DFT results

compound; symmetry; system; method; remark; result
monoclinic CsLiYI₅; C2/c, no. 15; -; r2SCAN+rVV10; -; "Bader volume averaged over Cs sites 41.2 Å^3; Bader volume averaged over Li sites 4.3 Å^3; Bader volume averaged over Y sites 15.9 Å^3; Bader volume averaged over I sites 56.2 Å^3"
rhombohedral Sr₅Ga₉; R3̄m, no. 166; Y_Sr (16-fold site), sublattice concentration 1/10; SOGGA; -; density of states within about 0.4 eV of the Fermi energy 0.403 states/eV per atom
rhombohedral CuInSn₂; R3m, no. 160; -; r2SCAN meta-GGA; -; formation energy per atom 0.1 eV atom⁻¹
kyanite (Al2SiO5); P-1; Al on Si's site, site 2i at 0.31 0.29 0.67; r2SCAN with HSE06 band edges; further charges may be stable; "(-/0) CTL above the VBM 1.98 eV; (-/0) CTL below the CBM 5.72 eV"
tetragonal KAc₂AlO₅; I4/mcm, no. 140; -; r2SCAN meta-GGA; -; "minimum Al–O interatomic distance 1.77 Å; minimum Ac–O interatomic distance 2.47 Å; minimum K–O interatomic distance 2.76 Å"
tetragonal Ho₃PON₄; I4/mcm, no. 140; (112) surface, terminated by half a plane of P₂O₂ over N, from the bulk band edges; HSE06 hybrid DFT; 4f levels left out; valence band maximum below the vacuum level 4.8 eV
La2MnIr3P4; P-4m2; -; GGA-PBEsol; -; cell volume per atom 16 Å^3/atom
Ca2MgRh4P3; P-4m2; -; r2SCAN meta-GGA; -; cell volume per atom 16 Å^3/atom
tetragonal BaRuRhP₂; I4̄m2, no. 119; -; HSE06 hybrid DFT; -; lowest Γ-point phonon frequency excluding acoustic modes (imaginary reported as negative) 76.21 1/cm
orthorhombic Pb₈Bi₉Te₉; Imm2, no. 44; -; r2SCAN+rVV10; -; magnetic moment per atom 0.0 μB/atom
orthorhombic Ba₂SiO₄; -; Baᵢ; HSE06 hybrid DFT; further charges may be stable; "(+/2+) CTL above the VBM 4.95 eV; (+/2+) CTL below the CBM 1.47 eV; (0/+) CTL above the VBM 5.29 eV; (0/+) CTL below the CBM 1.13 eV"
hexagonal PrCd₃P₃; P6₃/mmc, no. 194; -; r2SCAN meta-GGA; -; ωLO,max 321 1/cm
tetragonal ZrIn; P4/mmm, no. 123; (100) surface, terminated by half a plane of In over Zr; r2SCAN meta-GGA; -; E_surf 1.5 J/m²
corundum V₂O₃; R3̄c, no. 167; (112̄0) plane strained biaxially by +2%, remaining dimensions unchanged; mBEEF; -; magnetic moment per atom 0.8 μB/atom
orthorhombic Gd₂HfO₅; Cmcm, no. 63; -; r2SCAN meta-GGA; -; magnetic moment per atom 0.0 μB/atom
tetragonal Ag₄TeF₁₀; I4/m, no. 87; -; r2SCAN meta-GGA; -; magnetic moment per atom 0.1 μB/atom